Calculations on TiPt5 [Cmmm] with vdW-DF-C09 yield an electronic density of states near the Fermi level (within about 0.2 eV) of 0.813 states/eV per atom.
Calculations on Gd7Ti8O26 [P1] with r2SCAN+U shifted to the HSE06 gap yield an index of refraction at 589 nm along a principal axis tilted 22° from a of 2.28, a n at 589 nm along the indicatrix axis 28° from the crystallographic c axis of 2.29 and a RI at 589 nm (vibration direction 19° from b) of 2.38.
Calculations on BaSrCdBr6 [Imm2] with BLYP (remark: doubtful: it relaxed to a cell whose proportions differ from the given one's by over 8%) yield a theoretical minimum direct band gap of 1.939 eV.
With DFT (PBEsol), we obtain for V4W5 [I4/mmm] an electronic density of states near the Fermi level (within about 0.2 eV) of 0.718 states/eV per atom.